DFT results

Compound  Space group  Theory  Result
Fe8Co2Zn  C2/m  r2SCAN  unit cell volume 257.8 Å³; number of formula units Z 2
BaCaAl7Ga  P2  PBE  unit cell volume 225.7 Å³; number of formula units Z 1; volume per atom 22.57 Å³
NbMoN2  P-6  PBEsol  unit cell volume 131.3 Å³; number of atoms in the cell 12
Ga3Al2Sb5  R3m  PET-OMat-S (machine-learned potential)  unit cell volume (hexagonal axes, 30 atoms) 903.0 Å³